| Crystal | Space group | Case | Functional | Remark | Result |
|---|---|---|---|---|---|
| α-AlBaF$_5$ | - | - | r2SCAN meta-GGA | signs depend on the cell's orientation | r52 (ionic) 0.59 pm/V; r41 (ionic) 0.50 pm/V; r63 (ionic) 0.24 pm/V |
| TaTlO$_4$ | P2/c | - | DFT (PBEsol) | doubtful | hole effective mass (harmonic mean over directions) 0.946 m0 |
| CdZnTe$_2$ (112) (P$\bar{4}$m2) [zincblende (110)] on an AlSb (110) (F$\bar{4}$3m) substrate | - | - | r²SCAN+rVV10 with HSE06 band edges | not checked against measurements | ΔE$_v$ (film relative to the substrate) -0.38 eV; ΔE$_c$ (film relative to the substrate) -0.40 eV |
| NbTl$_3$Se$_4$ | I$\bar{4}$3m | - | HSE06 hybrid DFT | - | high-frequency relative permittivity 7.51; refractive index 2.74; birefringence 0.000; sub-gap reflectivity R 0.216; electronic contribution to the polarizability 39.6 Å³ per formula unit |
| Al$_2$NiMn | P4/mmm | - | r2SCAN meta-GGA | - | abs. cross section per particle volume (small sphere in water, 400–700 nm) 18 μm²/μm³; abs. cross section per particle volume (small sphere in water, 700–1350 nm) 6.9 μm²/μm³ |
| TiCa$_6$O$_8$ | Fm$\bar{3}$m | start: r²SCAN | G₀W₀@r²SCAN | - | minimum direct band gap E$_g$ (G0W0 on r2SCAN) 6.09 eV; E$_g$,dir − E$_g$ (G0W0 on r2SCAN) 0.00 eV |
| TaLaN$_3$ | C2/m | - | r2SCAN meta-GGA | - | E$_{coh}$ (SOC) 6.49 eV atom⁻¹ |
| C$_{14}$H$_{13}$BN$_6$ORuS | P$\bar{1}$ | - | r²SCAN+rVV10 | - | electron effective mass m* along a direction tilted 7° from the reciprocal axis a* 12 m0; effective electron mass at 7° to the c direction 28 m0 |
| Ni$_2$Pt$_2$W (110) surface | C2/m | 9.5 Å thick | DFT (PBEsol) | - | work function 5.1 eV |
| Sn (101) (I4$_1$/amd) deposited on Ni$_3$Sn$_4$ (20$\bar{1}$) (C2/m), fit 2 | - | - | r²SCAN+rVV10 | - | work per unit area to separate the interface into two free surfaces 1.82 J m⁻²; minimum interfacial distance 2.51 Å; Φ(film) − Φ(substrate) -0.334 eV |
| kullerudite (NiSe$_2$) | - | (100) surface plane, 9.7 Å thick | DFT-LDA | - | work function 5.1 eV |
| 4H-SiC | - | interstitial sodium atom, in the growth environment that most promotes this defect | r²SCAN with HSE06 band edges | - | midgap formation energy 5.45 eV |